First-principles data

We ran r2SCAN+rVV10 on scheelite-type BaWO4 in I41/a and found that its unit cell volume (24 atoms) is 396.2 Å³ and its volume per atom is 16.51 Å³.
We ran optB88-vdW on S in C2, no. 5 and found that its cell volume V is 144.1 Å³ and its number of atoms in the cell is 6.
When Tb3Si2S8I in C2/c, no. 15 is calculated with r2SCAN meta-GGA, the volume of the unit cell (56 atoms) is 1266 Å³.
When MgZrRuCu in P4mm, no. 99 is calculated with DFT (PBEsol), the volume of the conventional unit cell is 64.81 Å³ and the number of atoms in the cell is 4.
When NbP in I41md, no. 109 is calculated with DFT (PBEsol), the unit cell volume (8 atoms) is 124.3 Å³ and the volume per atom is 15.54 Å³.
When HfAl2B6 in P6/mmm is calculated with DFT (PBEsol), the unit-cell volume is 80.19 Å³ and the number of atoms in the cell is 9.
When NbIr3 in Pm-3m is calculated with DFT (PBEsol), the volume of the unit cell (Z = 1) is 58.51 Å³.
When NbB2 in P63/mmc is calculated with DFT (PBEsol), the unit cell volume is 116.6 Å³ and the number of atoms in the cell is 12.
We ran PET-MAD-S 1.6+D3(BJ) (machine-learned potential) on MgY2Te4 in R-3m, no. 166 and found that its unit cell volume (hexagonal axes) is 672.5 Å³, its number of atoms in the cell is 21 and its volume per atom is 32.02 Å³.
When In6AlGaS8 in Amm2 is calculated with DFT (PBE), the cell volume V is 875.2 Å³ and the number of formula units Z is 2.
We ran r2SCAN meta-GGA on CsAc2CuSeS3 in Cmcm, no. 63 and found that its unit-cell volume is 976.0 Å³ and its number of formula units Z is 4.
We ran DFT (PBEsol) on ZrNb3Si2Ge2 in Pmm2, no. 25 and found that its cell volume is 132.0 Å³ and its number of formula units Z is 1.
When K2Na2ZrS3Se in Cm, no. 8 is calculated with r2SCAN meta-GGA (remark: doubtful: the cells may differ in a second way, such as a distortion that only some of them made, so their differences needn't come from the stated change), the conventional cell volume is 636.9 Å³ and the number of atoms in the cell is 18.
When Pb3C2Ge in P3m1 is calculated with PET-OMat-S (machine-learned potential), the cell volume (6 atoms) is 140.9 Å³.
When AlN in P63/mmc, no. 194 is calculated with DFT-LDA, the unit cell volume (Z = 2) is 59.38 Å³ and the volume per atom is 14.84 Å³.
When In2CrAsTe3 in R3m is calculated with r2SCAN meta-GGA, the unit cell volume (hexagonal axes, Z = 3) is 644.5 Å³.